Simulation summary

HSE06 with spin–orbit coupling predicts that AlxGa1−xSb (x = 0.375)/AlSb grown on GaSb(001) has a conduction band offset (AlSb relative to Al0.375Ga0.625Sb) of 0.115 eV, a valence band offset (Al0.375Ga0.625Sb relative to AlSb) of 0.283 eV, a calculated band gap of Al0.375Ga0.625Sb of 1.058 eV and a calculated band gap of AlSb of 1.456 eV. r2SCAN+rVV10 gives FrInTe [Cmcm] a density of states at the Fermi level with spin-orbit coupling of 0.04 per eV per atom. DFT (LDA) gives Li2InAlSeS3 [P1] a calculated smallest direct gap of 2.649 eV. DFT-HSE06 gives K6Pb2O5 [P-1] a calculated electronic band gap of 3.09 eV.